[r2SCAN+rVV10] triclinic C18H22CuN4O8 (P-1): me* = 35.00 m0
[r²SCAN] CaTi(PO4)2 (C2/c): me* = 4.80 m0
[GGA-PBEsol] BiSO3F (P21/m): me* = 0.68 m0
[r2SCAN+U] orthorhombic BaNdFe2O5 (Pmma): me* = 1.10 m0